{"compound": "VNb₃O₅", "space_group": "P1̄", "method": "r²SCAN+U", "conventional cell volume [Å³]": 220.9, "number of formula units Z": 2, "volume per atom [Å³]": 12.27}
{"compound": "Ni₂Co₂Ru₃Fe", "space_group": "Fmm2", "method": "PBEsol", "volume of the unit cell (32 atoms) [Å³]": 369.7, "volume per atom [Å³]": 11.55}
{"compound": "PtGeBr₆", "space_group": "R3̄", "method": "rev-vdW-DF2", "unit cell volume (hexagonal axes, 24 atoms) [Å³]": 732.2}
{"compound": "Cd₃ZnMg₂SSe₅", "space_group": "P3m1", "method": "PBE", "volume of the unit cell (Z = 1) [Å³]": 325.9}
{"compound": "body-centered cubic Pt", "method": "PBEsol", "cell volume (2 atoms) [Å³]": 30.40, "volume per atom [Å³]": 15.20}
{"compound": "NiPtGeSi", "space_group": "Pmn2₁", "method": "CHGNet 0.3.0 (machine-learned potential)", "cell volume V (Z = 2) [Å³]": 116.7, "volume per atom [Å³]": 14.59}
{"compound": "RhRb₄SbCl₁₂", "space_group": "P4/mmm", "method": "r²SCAN+rVV10", "unit cell volume (18 atoms) [Å³]": 485.1, "volume per atom [Å³]": 26.95}
{"compound": "K2Mo3O10", "space_group": "C2/c", "method": "PBEsol", "unit-cell volume (60 atoms) [Å³]": 984.6}
{"compound": "MgAg₂P₂S₆", "space_group": "C2/c", "method": "r²SCAN", "unit cell volume [Å³]": 948.2, "number of formula units Z": 4}
{"compound": "PdSc₃N", "space_group": "Pm3̄m", "method": "r²SCAN", "unit-cell volume (5 atoms) [Å³]": 83.65, "volume per atom [Å³]": 16.73}
{"compound": "W₄Ni₃S₈Br₆", "space_group": "P312", "method": "r²SCAN+rVV10", "volume of the conventional unit cell (Z = 1) [Å³]": 446.0}
{"compound": "SnCu₂Ag", "space_group": "R3m", "method": "r²SCAN", "unit cell volume (hexagonal axes, Z = 6) [Å³]": 379.3}
{"compound": "hcp Mg", "space_group": "P6₃/mmc", "method": "r²SCAN", "unit-cell volume (2 atoms) [Å³]": 44.84}
{"compound": "InGa2Al3Sb6", "space_group": "Cm", "method": "SevenNet-l3i5 (machine-learned potential)", "unit cell volume (24 atoms) [Å³]": 745.6}
{"compound": "FeTiP", "space_group": "P6̄2m", "method": "MACE-MPA-0 (machine-learned potential)", "volume of the unit cell (9 atoms) [Å³]": 109.1}
{"compound": "AgAu3Sc2In2O8", "space_group": "C2/m", "method": "r²SCAN", "cell volume V (Z = 2) [Å³]": 457.3}